First-principles data

We ran DFT (r2SCAN) on W56Cu39P5 metallic glass (remark: a learned potential made the glass; some cells are partly ordered) and found that its harmonic heat capacity (500 K) is 0.189 J/(g K) and its harmonic heat capacity (600 K) is 0.190 J/(g K).
When HfZrCu4Al2 (P-6m2) is calculated with DFT (r2SCAN), the calculated band gap with spin-orbit coupling is 0.00 eV.